First-principles data

* Ta2TiW2 (No. 107): GGA-PBEsol lowest optical phonon frequency at Γ (imaginary shown as negative) 74.23 cm^-1, phonon-limited in-plane resistivity ρab at 300 K 20.49 μΩ·cm, phonon-limited resistivity along the c axis at 300 K 40.11 μΩ·cm, electron-phonon coupling strength λ 0.931, electron mean free path at 300 K 2.978 nm
* Al4In2N3P3 (No. 156): MACE-MPA-0 (machine-learned potential) lowest optical phonon frequency at Γ (imaginary shown as negative) 49.57 cm^-1
* L12 AgCu3 (No. 221): HSEsol lowest optical phonon frequency at Γ (imaginary shown as negative) 130.2 cm^-1
* L12-ordered Fe3Pt, biaxially strained by +1.2% in the (110) plane: GGA-PBEsol lowest optical phonon frequency at Γ (imaginary shown as negative) 135.6 cm^-1
* Ni2RuW (No. 139): MACE-MPA-0 (machine-learned potential) lowest optical phonon frequency at Γ (imaginary shown as negative) 113.3 cm^-1
* B2Al2N3As (Cmm2): HISS lowest optical phonon frequency at Γ (imaginary shown as negative) -337.4 cm^-1
* O2Ru2S4Sr (No. 5), biaxially strained by +2% in the (001) plane: MACE-MPA-0 (machine-learned potential) (remark: doubtful: it relaxed to a cell whose proportions differ from the given one's by over 8%) lowest optical phonon frequency at Γ (imaginary shown as negative) -41.29 cm^-1
* rhombohedral InSe: PBEsol+D3(BJ) lowest optical phonon frequency at Γ (imaginary shown as negative) 37.48 cm^-1
* AlCaH6Na (No. 216): GGA-PBEsol lowest optical phonon frequency at Γ (imaginary shown as negative) -283.9 cm^-1, average high-frequency dielectric constant 4.449, orientationally averaged refractive index in the long-wavelength limit 2.109, linear birefringence (e-ray index minus o-ray index) 0.000
* Mo3Sn2V6Zn (No. 71): GGA-PBEsol lowest optical phonon frequency at Γ (imaginary shown as negative) 49.60 cm^-1
* In4TeSe2S (Cm), -3% biaxial strain in the (100) plane: rVV10 lowest optical phonon frequency at Γ (imaginary shown as negative) 37.03 cm^-1
* beta-ZrSi (Cmcm): PET-MAD-S 1.6 (machine-learned potential) lowest optical phonon frequency at Γ (imaginary shown as negative) 152.6 cm^-1
* BaPtCdSn2 (Imm2): GGA-PBEsol lowest optical phonon frequency at Γ (imaginary shown as negative) 43.01 cm^-1
* Mg3SeTe3Zn (No. 8), biaxially strained by +1.5% in the (100) plane, cell otherwise fixed: r²SCAN lowest optical phonon frequency at Γ (imaginary shown as negative) 44.87 cm^-1
* Na3MoO3F3 (R3), -4.5% biaxial strain in the (0001) plane: r²SCAN lowest optical phonon frequency at Γ (imaginary shown as negative) 139.0 cm^-1, average high-frequency dielectric constant 2.492, orientationally averaged refractive index in the long-wavelength limit 1.579, linear birefringence (e-ray index minus o-ray index) -0.094
* AgBSe2 (No. 9): PET-MAD-S 1.6 (machine-learned potential) lowest optical phonon frequency at Γ (imaginary shown as negative) 28.79 cm^-1
* AuFe2Pd3 (No. 123): SevenNet-l3i5 (machine-learned potential) lowest optical phonon frequency at Γ (imaginary shown as negative) 29.27 cm^-1
* ilmenite-type NaNbO3, biaxially strained by +1% in the (0001) plane: GGA-PBEsol lowest optical phonon frequency at Γ (imaginary shown as negative) 159.2 cm^-1, average high-frequency dielectric constant 4.011, orientationally averaged refractive index in the long-wavelength limit 2.003, linear birefringence (e-ray index minus o-ray index) -0.425
* Cu2In4Ni (No. 166): PET-MAD-S 1.6 (machine-learned potential) lowest optical phonon frequency at Γ (imaginary shown as negative) 75.04 cm^-1
* AuFRaSe (No. 129), biaxially strained by -0.5% in the (110) plane: PET-MAD-S 1.6 (machine-learned potential) lowest optical phonon frequency at Γ (imaginary shown as negative) -54.17 cm^-1
* Ba3In2O9W (No. 164): GGA-PBEsol lowest optical phonon frequency at Γ (imaginary shown as negative) -68.70 cm^-1
* BiCs2LaTe4 (No. 10): GGA-PBEsol lowest optical phonon frequency at Γ (imaginary shown as negative) 28.92 cm^-1, average high-frequency dielectric constant 8.199, orientationally averaged refractive index in the long-wavelength limit 2.864
* BaSr (Cmmm): SG4 lowest optical phonon frequency at Γ (imaginary shown as negative) 29.72 cm^-1
* BaNiS3 (P63/mmc): GGA-PBEsol lowest optical phonon frequency at Γ (imaginary shown as negative) 30.96 cm^-1